{"formula": "TbCr4Al8 intermetallic", "sg": "#139", "xc": "DFT (r2SCAN)", "pressure coefficient dω/dp of the highest optical phonon [cm-1/GPa]": 5.8, "−∂ln ν/∂ln V for the topmost phonon mode": 1.44, "smallest Gruneisen parameter of phonon modes at 50 cm-1 and above": 1.13, "K0 [GPa]": 97}
{"formula": "BBaCuLaO5", "sg": "#100", "xc": "DFT (r2SCAN)", "pressure coefficient dω/dp of the highest optical phonon [cm-1/GPa]": 4.5, "−∂ln ν/∂ln V for the topmost phonon mode": 0.42, "smallest Gruneisen parameter of phonon modes at 50 cm-1 and above": -0.06, "K0 [GPa]": 114}
{"formula": "YAgHfS4", "sg": "Imma", "xc": "DFT (r2SCAN)", "pressure coefficient dω/dp of the highest optical phonon [cm-1/GPa]": 6.7, "−∂ln ν/∂ln V for the topmost phonon mode": 1.30, "smallest Gruneisen parameter of phonon modes at 50 cm-1 and above": -1.4, "K0 [GPa]": 68}
{"formula": "ScHf4N5 (scandium hafnium nitride)", "sg": "#87", "xc": "DFT (r2SCAN)", "pressure coefficient dω/dp of the highest optical phonon [cm-1/GPa]": 3.5, "−∂ln ν/∂ln V for the topmost phonon mode": 1.79, "smallest Gruneisen parameter of phonon modes at 50 cm-1 and above": 1.08, "K0 [GPa]": 269}
{"formula": "epsilon1-copper germanide", "xc": "DFT (r2SCAN)", "pressure coefficient dω/dp of the highest optical phonon [cm-1/GPa]": 3.9, "−∂ln ν/∂ln V for the topmost phonon mode": 2.28, "smallest Gruneisen parameter of phonon modes at 50 cm-1 and above": 1.9, "K0 [GPa]": 144}
{"formula": "YAl2Ge2 (yttrium aluminum germanide)", "sg": "#164", "xc": "DFT (r2SCAN)", "pressure coefficient dω/dp of the highest optical phonon [cm-1/GPa]": 6.0, "−∂ln ν/∂ln V for the topmost phonon mode": 1.54, "smallest Gruneisen parameter of phonon modes at 50 cm-1 and above": 1.1, "K0 [GPa]": 78}
{"formula": "B6Ba7FeO18", "sg": "#148", "xc": "r2SCAN+U", "pressure coefficient dω/dp of the highest optical phonon [cm-1/GPa]": 4.2, "−∂ln ν/∂ln V for the topmost phonon mode": 0.22, "smallest Gruneisen parameter of phonon modes at 50 cm-1 and above": -0.3, "K0 [GPa]": 65}
{"formula": "TiW3 intermetallic", "sg": "#71", "xc": "DFT (r2SCAN)", "pressure coefficient dω/dp of the highest optical phonon [cm-1/GPa]": 2.0, "−∂ln ν/∂ln V for the topmost phonon mode": 1.68, "smallest Gruneisen parameter of phonon modes at 50 cm-1 and above": 1.08, "K0 [GPa]": 256}
{"formula": "Cu2SiSeS2", "sg": "Imm2", "xc": "DFT (r2SCAN)", "pressure coefficient dω/dp of the highest optical phonon [cm-1/GPa]": 6.8, "−∂ln ν/∂ln V for the topmost phonon mode": 1.03, "smallest Gruneisen parameter of phonon modes at 50 cm-1 and above": -0.7, "K0 [GPa]": 82}
{"formula": "Fe2CuGe2 (iron copper germanide)", "sg": "#51", "xc": "DFT (r2SCAN)", "pressure coefficient dω/dp of the highest optical phonon [cm-1/GPa]": 4.6, "−∂ln ν/∂ln V for the topmost phonon mode": 1.58, "smallest Gruneisen parameter of phonon modes at 50 cm-1 and above": 1.0, "K0 [GPa]": 118}
{"formula": "AsAuO4", "sg": "#15", "xc": "DFT (r2SCAN)", "pressure coefficient dω/dp of the highest optical phonon [cm-1/GPa]": 3.4, "−∂ln ν/∂ln V for the topmost phonon mode": 0.08, "smallest Gruneisen parameter of phonon modes at 50 cm-1 and above": -0.9, "K0 [GPa]": 21}
{"formula": "Ag2HgGeO4", "sg": "Fmm2", "xc": "DFT (r2SCAN)", "pressure coefficient dω/dp of the highest optical phonon [cm-1/GPa]": 7.4, "−∂ln ν/∂ln V for the topmost phonon mode": 0.78, "smallest Gruneisen parameter of phonon modes at 50 cm-1 and above": 0.11, "K0 [GPa]": 77}
{"formula": "ErCu2Ge2 (erbium copper germanide)", "sg": "#139", "xc": "DFT (r2SCAN)", "pressure coefficient dω/dp of the highest optical phonon [cm-1/GPa]": 4.4, "−∂ln ν/∂ln V for the topmost phonon mode": 1.83, "smallest Gruneisen parameter of phonon modes at 50 cm-1 and above": 1.83, "K0 [GPa]": 114}
{"formula": "LiEuH3 (lithium europium hydride)", "sg": "#221", "xc": "DFT (r2SCAN)", "pressure coefficient dω/dp of the highest optical phonon [cm-1/GPa]": 21.0, "−∂ln ν/∂ln V for the topmost phonon mode": 0.88, "smallest Gruneisen parameter of phonon modes at 50 cm-1 and above": 0.88, "K0 [GPa]": 49}
{"formula": "Ga2O14P4Sr", "sg": "#2", "xc": "DFT (r2SCAN)", "pressure coefficient dω/dp of the highest optical phonon [cm-1/GPa]": 2.1, "−∂ln ν/∂ln V for the topmost phonon mode": 0.14, "smallest Gruneisen parameter of phonon modes at 50 cm-1 and above": 0.1, "K0 [GPa]": 82}
{"formula": "Ruddlesden-Popper Fe2O6Sr3", "xc": "r2SCAN+U", "pressure coefficient dω/dp of the highest optical phonon [cm-1/GPa]": 4.1, "−∂ln ν/∂ln V for the topmost phonon mode": 0.77, "smallest Gruneisen parameter of phonon modes at 50 cm-1 and above": 0.54, "K0 [GPa]": 121}
{"formula": "5H-AlCaSi", "sg": "#187", "xc": "DFT (r2SCAN)", "remark": "In frozen waves, with the same functional and other k-points, the mode nearest to the one at 17 cm⁻¹ lies at 39, so that frequency is doubtful", "pressure coefficient dω/dp of the highest optical phonon [cm-1/GPa]": 6.2, "−∂ln ν/∂ln V for the topmost phonon mode": 0.71, "smallest Gruneisen parameter of phonon modes at 50 cm-1 and above": 0.7, "K0 [GPa]": 52}
{"formula": "yttrium trifluoride", "sg": "#165", "xc": "DFT (r2SCAN)", "pressure coefficient dω/dp of the highest optical phonon [cm-1/GPa]": 5.0, "−∂ln ν/∂ln V for the topmost phonon mode": 1.41, "smallest Gruneisen parameter of phonon modes at 50 cm-1 and above": -2.9, "K0 [GPa]": 137}
{"formula": "MgBeSe2 (magnesium beryllium selenide)", "sg": "#122", "xc": "DFT (r2SCAN)", "pressure coefficient dω/dp of the highest optical phonon [cm-1/GPa]": 10.2, "−∂ln ν/∂ln V for the topmost phonon mode": 1.28, "smallest Gruneisen parameter of phonon modes at 50 cm-1 and above": -0.8, "K0 [GPa]": 62}
{"formula": "barium metasilicate", "sg": "#19", "xc": "DFT (r2SCAN)", "pressure coefficient dω/dp of the highest optical phonon [cm-1/GPa]": 2.4, "−∂ln ν/∂ln V for the topmost phonon mode": 0.14, "smallest Gruneisen parameter of phonon modes at 50 cm-1 and above": -0.8, "K0 [GPa]": 60}
{"formula": "NaMg2(SO3)2(OH)·H2O", "sg": "#2", "xc": "r2SCAN+rVV10", "pressure coefficient dω/dp of the highest optical phonon [cm-1/GPa]": -24.1, "−∂ln ν/∂ln V for the topmost phonon mode": -0.30, "smallest Gruneisen parameter of phonon modes at 50 cm-1 and above": -0.44, "K0 [GPa]": 45}